Computed values

| Crystal | Space group | System | Method | Remark | Result |
|---|---|---|---|---|---|
| Ag4Pd2Ti | C2/m | -0.5% uniaxial strain along [010] | OFR2 | - | density of states within about 0.2 eV of the Fermi energy 0.464 states/eV per atom |
| AuAgZn2 | Fm-3m | - | HSE | - | density of states within about 0.2 eV of the Fermi energy 0.208 states/eV per atom; ⟨vF⟩ 16.25 10⁵ m/s; Hill-averaged shear modulus GH 28.98 GPa; Hill Young's modulus EH 80.06 GPa; elastic stiffness c11 123.6 GPa; elastic stiffness c12 106.8 GPa |
| RuTiCN | P-3m1 | - | optB88-vdW | - | density of states within about 0.2 eV of the Fermi energy 0.673 states/eV per atom |
| WTaN | P31m | - | HSE | - | density of states within about 0.2 eV of the Fermi energy 0.348 states/eV per atom |
| Rh3Ru3MoW | Amm2 | - | r²SCAN | - | density of states within about 0.2 eV of the Fermi energy 0.568 states/eV per atom |
| ZrRhAl5 | P4/mmm | - | SCAN | - | density of states within about 0.2 eV of the Fermi energy 0.310 states/eV per atom |
| Sn5Ge2Si3 | R3m | - | rSCAN | - | density of states within about 0.2 eV of the Fermi energy 0.069 states/eV per atom |
| In3AgAu3Sb2 | I-4m2 | -1% biaxial strain in the (110) plane | GGA-PBEsol | - | density of states within about 0.2 eV of the Fermi energy 0.278 states/eV per atom; strain energy per atom 0.852 meV/atom; mean biaxial stress (tension positive) -0.646 GPa |
| RhCoZnAl | F-43m | - | GGA-PBEsol | - | density of states within about 0.2 eV of the Fermi energy 0.451 states/eV per atom; ⟨vF⟩ 4.837 10⁵ m/s; Hill-averaged shear modulus GH 96.39 GPa; Hill Young's modulus EH 248.9 GPa; elastic stiffness c11 288.2 GPa; elastic stiffness c12 153.4 GPa |
| CoTa5 | Cmmm | - | AM05 | - | density of states within about 0.2 eV of the Fermi energy 0.786 states/eV per atom; spin polarization P close to the Fermi level 2.40 %; maximum local spin moment 0.697 μ_B |
| Au4NiPt5 | P4/mmm | - | GGA-PBEsol | - | density of states within about 0.2 eV of the Fermi energy 0.862 states/eV per atom; spin polarization P close to the Fermi level -17.32 %; maximum local spin moment 0.799 μ_B |
| Ga2AgSc2 | P4/mbm | - | optB88-vdW | - | density of states within about 0.2 eV of the Fermi energy 0.685 states/eV per atom |
| Sc2AuAl | P4/mmm | - | r²SCAN+SOC | - | density of states within about 0.2 eV of the Fermi energy 0.581 states/eV per atom; ⟨vF⟩ 3.928 10⁵ m/s |
| Ti4PAsBiSb | P2/m | -3% biaxial strain in the (001) plane | DFT-LDA | - | density of states within about 0.2 eV of the Fermi energy 0.700 states/eV per atom |
| Al2AgZr | P4/mmm | on the lattice of ZrCuAl2 | DFT-LDA | - | density of states within about 0.2 eV of the Fermi energy 0.383 states/eV per atom; ⟨vF⟩ 5.836 10⁵ m/s |
| In2GaTe3 | P-3m1 | +2% biaxial strain in the (0001) plane, other dimensions held | SCAN | - | density of states within about 0.2 eV of the Fermi energy 0.385 states/eV per atom |
| GaAg2Sr | R-3m | - | GGA-PBEsol | - | density of states within about 0.2 eV of the Fermi energy 0.495 states/eV per atom; ⟨vF⟩ 6.826 10⁵ m/s |
| AlNiPt2Co2 | P4mm | (110) surface plane, 7.6 Å film | r²SCAN | doubtful | density of states within about 0.2 eV of the Fermi energy 0.711 states/eV per atom; spin polarization P close to the Fermi level -40.99 % |
| InPd2Np2 | P4/mbm | (100) surface plane, 3.8 Å film | r²SCAN | not the ground state; doubtful | density of states within about 0.2 eV of the Fermi energy 0.758 states/eV per atom |
| Nb3VC2N2 | P4/mmm | - | rev-vdW-DF2 | - | density of states within about 0.2 eV of the Fermi energy 0.538 states/eV per atom |
| Al5PtRu4 | P4/mmm | on the lattice of Co4PtAl5 | r²SCAN | - | density of states within about 0.2 eV of the Fermi energy 0.480 states/eV per atom |
| ordered Nb0.25Ta0.75 | P42/mmc | - | HSEsol+SOC | - | density of states within about 0.2 eV of the Fermi energy 0.615 states/eV per atom |
| Ti2OF5 | Imm2 | - | BEEF-vdW | - | density of states within about 0.2 eV of the Fermi energy 0.409 states/eV per atom; spin polarization P close to the Fermi level 96.12 %; maximum local spin moment 0.500 μ_B |
| GaAlAsSb | Cm | - | MS1 | - | density of states within about 0.2 eV of the Fermi energy 0.346 states/eV per atom; ⟨vF⟩ 9.654 10⁵ m/s |